First-principles data

PBEsol predicts that orthorhombic SnSiO4 in Cmmm has a volume of the unit cell of 119.2 Å³, a number of formula units Z of 2 and a volume per atom of 9.934 Å³.

PBEsol gives Lu2O2Se in P-3m1 a volume of the unit cell (5 atoms) of 79.40 Å³.

r2SCAN gives hexagonal Hf4Ni3 in P6/mmm a volume of the unit cell of 113.6 Å³, a number of atoms in the cell of 7 and a volume per atom of 16.23 Å³.

PBEsol predicts that cubic Ca2AlTaO6 in Fm-3m has a volume of the unit cell of 450.8 Å³ and a number of atoms in the cell of 40.